| Formula | Space group | System | Theory | Remark | Result | observed |
|---|---|---|---|---|---|---|
| BiV5O10 | P1, No. 1 | - | r2SCAN+U | - | maximum local magnetic moment 1.40 Bohr magnetons; saturation magnetisation μ_0M_s 0.45 T; magnetic energy difference ΔE = E_other − EFM (lowest-energy other order) 4 meV per magnetic atom | - |
| Sc2CrInC | P4/mmm, No. 123 | - | r²SCAN | - | Sc 3d orbital occupancy per atom 1.8; band center ε_3d − EF of occupied Sc states -2.10 eV; Cr 3d orbital occupancy per atom 4.9; band center ε_3d − EF of occupied Cr states -1.88 eV; In 5s orbital occupancy per atom 1.2; band center ε_5s − EF of occupied In states -5.99 eV | - |
| RbLiCdF6 | P312 | - | WC | doubtful: a missing or small moment may come from starting with too little spin, or none | electronic DOS in a window of about ±0.2 eV centered on the Fermi energy 1.159 states/eV per atom | - |
| CsBi5Te8 | C2/m | - | r2SCAN+rVV10 | - | volumetric mass density 6.85 g/cm³; formation energy with respect to competing phases 19 meV per atom; cohesive energy 2.79 eV per atom | - |
| Cd3ZnO4 | Pmn21 | - | r2SCAN+rVV10 | - | G-modulus 44 GPa; Young's modulus 120 GPa | - |
| MnCo5Ge3 | P6_3/mcm, No. 193 | - | r²SCAN | - | K0 174 GPa | - |
| BiInS2 | P2_1/m, No. 11 | - | r2SCAN shifted to the HSE06 gap+SOC | - | calculated optical absorption onset relative to Eg 0.10 eV; photon energy hν at the 10 per micron onset of direct absorption 1.33 eV; direct optical absorption coefficient α at λ = 589 nm 26 per μm; ideal solar conversion efficiency of a 0.5 micron thick PV cell without phonon-assisted absorption 17.7 % | - |
| Mo3Pd2N | P4132 | dilute O solute on N's site | r²SCAN | with a chemical potential of -1.19 eV for the replaced atom | dissolution energy from the elemental solute -2.18 eV | - |
| PbCd2MnCl8 | P2/m, No. 10 | - | r2SCAN+U+rVV10 | - | E above hull 44 meV per atom; volumetric mass density 4.19 g/cm³; DFT+SOC formation energy -1.361 eV per atom | - |
| DyInO3 | Pnma | - | HSE | 4f levels left out | calculated band gap 4.26 eV | - |
| C14H15AlBCl4NO2 | P-1, No. 2 | - | r2SCAN+rVV10 | - | ΔHf -0.44 eV per atom | - |
| NiIr2 | Cmcm, No. 63 | - | r²SCAN | - | Fermi-level density of states g(EF) in the presence of SOC 1.17 per eV per atom; cohesive energy including spin-orbit coupling 5.74 eV per atom | - |
| NaSrIrH6 | F-43m | - | HSE12 | - | calculated band gap 5.18 eV | - |
| antiperovskite Mg3BiN | - | point defect N_i | r2SCAN with HSE06 band edges | - | free-to-bound emission linewidth at room temperature (electron capture in charge state 0) 0.23 eV | - |
| ordered Sn0.2Si0.8 | Imm2, No. 44 | - | r²SCAN | - | frequency of the lowest Γ-point optical mode (negative values denote imaginary frequencies) 69.99 cm^-1; mean κ_lat (T = 300 K) 41.30 W m-1 K-1; average κL at room temperature (isotopically pure) 44.75 W m-1 K-1 | - |
| Cmc21 Al4CO4(010) on P63/mmc WS2(0001) | - | - | r2SCAN+rVV10 with HSE06 band edges | - | valence band offset ΔEv (positive if lower in the substrate) -2.93 eV; conduction band offset ΔEc (positive if lower in the substrate) 0.774 eV | - |
| La2Co3IrP4 | P-4m2, No. 115 | - | r²SCAN | - | volume scaling exponent of the magnetic moment 2.75; modulus of hydrostatic compression 150 GPa | - |
| β-WO3 | Pbcn, No. 60 | - | r²SCAN | - | Raman shift of the strongest line 799 cm^-1; percent area of the most intense Raman band 42; Raman efficiency of the strongest peak 4700 ×10⁻⁹ per cm per sr; Raman efficiency (total) 11000 ×10⁻⁹ per cm per sr; directionally averaged high-frequency permittivity 5.30 | WO3 (P21/c): electronic permittivity = 5 (300 K) |
| HgMg3SeTe3 | Amm2 | - | HSE | - | calculated band gap 1.81 eV | - |
| Zn2SnSiAs4 | I-42m | at 1 GPa | MACE-MPA-0 (machine-learned potential) | without LO-TO splitting | highest-frequency Γ mode without LO–TO splitting 375 cm^-1 | - |
| BaHf(PO4)2 | C2/m | - | r²SCAN | - | electron effective mass along b 0.84 m₀; electron m* at 9° relative to the a–b plane normal 1.5 m₀; effective mass of electrons at an angle of 9° to the crystallographic a axis 5.4 m₀ | - |
| Ca3ScTa3N8 | R-3m | - | r²SCAN | - | slope of Eg versus pressure -6.6 meV/GPa; calculated dE_g/d ln V 1.16 eV; calculated V(∂Eg^dir/∂V) 1.16 eV; modulus of hydrostatic compression 177 GPa | - |
| Pt5Cu2Sn | Pbam | - | r²SCAN | - | unscreened Drude plasma frequency ħω_p 4.02 eV; lowest of the three principal unscreened plasma energies 3.60 eV; energy of the lowest plasmon mode 20.29 eV; LSPR quality factor −ε′/ε″ (λ = 633 nm) 0.59; solar-weighted absorptance of an optically thick sample 32 %; visible light transmittance of a 10 nm film 23 % | - |
| film of Pd(111) on Ta-terminated ε-Fe2N-type Ta2N(10−11) | - | - | r2SCAN+rVV10 | - | interface distance d_int 1.54 Å | - |